{"formula": "AlTi3C", "sg": "Pm-3m, cubic", "xc": "N12", "unit-cell volume [Å³]": 70.52, "number of formula units Z": 1}
{"formula": "CrY2N", "sg": "R-3m, rhombohedral", "xc": "SevenNet-l3i5 (machine-learned potential)", "unit-cell volume (hexagonal axes) [Å³]": 242.8, "number of atoms in the cell": 12}